DFT results

* Ta4SiTe4 in No. 55: r²SCAN+rVV10 calculated band gap including spin-orbit coupling 0.10 eV
* Ba2InSnO6 in No. 225: DFT-HSE06 calculated E_gap 0.00 eV
* heidornite (Na2Ca3B5O8(SO4)2(OH)2Cl), point defect v_Ca, Wyck. 4e, frac. coords [0, 0.39, 0.25]: r²SCAN with HSE06 band edges (1−/2−) charge transition level above the VBM 2.62 eV, (1−/2−) charge transition level below the CBM 4.88 eV
* Ca3PdCu, (010) film, about 8 Å thick (on the ordered crystal's own axes), with La for the outermost Ca: DFT-HSE06 work function 2.77 eV
* CaGeS2 in P21/m: r²SCAN+rVV10 volume 21.9 Å³ per atom
* VCrIr6 in No. 187: DFT-r2SCAN normalized volume derivative of the magnetic moment, (V/M)(dM/dV) 3.83, bulk modulus B 326 GPa
* CaLaMnTiO6 in Pc: r²SCAN+U zz component of the Ti electric-field-gradient tensor in its principal axis system 3.05 ×10²¹ V/m², (V_xx − V_yy)/V_zz at the Ti site 0.75, absolute value of the nuclear quadrupole coupling constant of titanium 18.2 MHz, highest Ti NQR frequency 3.67 MHz
* tetragonal Ba2Nb5O9(001) covered by TiSi2(010) (Fddd): r²SCAN+rVV10 work of separation (WoS) 1.36 J m-2, d_min (film–substrate) 2.08 Å, contact potential 1.43 eV
* YPtZn11 in No. 12: DFT-r2SCAN abs. cross section per particle volume (small sphere in water, 400–700 nm) 14 μm²/μm³, abs. cross section per particle volume (small sphere in water, 700–1350 nm) 3.8 μm²/μm³
* MgCo2Al3 in No. 123: DFT-PBEsol volume 13.7 Å³ per atom
* Ba2SrMoO6 in C2/m, (11-1) surface, ending in O over 2 Ba, from the bulk band edges: DFT-r2SCAN surface IP 4.29 eV
* HfTiMnC in No. 107: DFT-r2SCAN volume 14.1 Å³ per atom
* C7H5Br2NO2 in No. 2: MN12-SX calculated minimum direct band gap 3.826 eV
* TiCo2NiSi5 in P3m1, +1.6% uniaxial strain along [11-20]: DFT-HSE06 average DOS within approximately ±0.2 eV of the Fermi level 0.263 states/eV per atom
* Sc3Mg2In3 in No. 71: DFT-r2SCAN Sc 3d PDOS per atom integrated over occupied states 1.9, centroid of the occupied Sc 3d PDOS (E_F = 0) -1.31 eV, In 5s PDOS per atom integrated over occupied states 1.3, centroid of the occupied In 5s PDOS (E_F = 0) -5.83 eV, In 5p PDOS per atom integrated over occupied states 2.8, centroid of the occupied In 5p PDOS (E_F = 0) -2.44 eV
* thulium oxyselenide (Tm2O2Se) in No. 164, in the Tm2O2S lattice: DFT-HSE06 (remark: doubtful: the run may have ended in a false, metastable or unconverged electronic or spin state) calculated E_gap 0.00 eV
* MnSn2Sb3Te2 in No. 166: r²SCAN, from the optical spectrum ω_p,intra 4.07 eV
* NaYPaS4 in No. 74: DFT-HSE06 calculated E_gap 1.75 eV
* Cs3As2 in C2/c: r²SCAN+rVV10 ρλ product along the least favorable axis 175 ×10⁻¹⁶ Ω m², spin polarization of the current -100 %
* ZrB2/CdS(10-10) contact: DFT-r2SCAN specific interfacial energy 0.920 J m-2
* Ce2Ir3Al9 in Cmcm: DFT-r2SCAN largest atomic magnetic moment 0.71 μB, magnetisation μ_0M 0.00 T, modulus of the electron spin polarization P(E_F) 0.00 %, min(E_non-FM) − E_FM -13 meV per magnetic atom
* NiAs-type CoS in P63/mmc, (10-10) surface, 11.4 Å film: DFT-HSE06 work function 5.20 eV; vs expt.: CoS (P63/mmc): work function 4.21 eV (powder, UPS)
* RuPt2Li in No. 123: PET-OMAD-S (machine-learned potential) G_Hill 88.92 GPa, aggregate Young's modulus Y (VRH) 216.5 GPa, c11 365.6 GPa, c12 47.31 GPa, c13 71.75 GPa, c33 138.3 GPa
* AgCuSn in No. 187: DFT-r2SCAN heat of formation 0.21 eV atom⁻¹